When orthorhombic Ti2NbVSi8 (space group C222) is calculated with GGA-PBE, the volume of the unit cell (Z = 2) is 334.7 Å³.
We ran PET-OMat-S (machine-learned potential) on NiAg2Al5 (space group Pmm2) and found that its volume of the unit cell is 125.1 Å³ and its number of atoms in the cell is 8.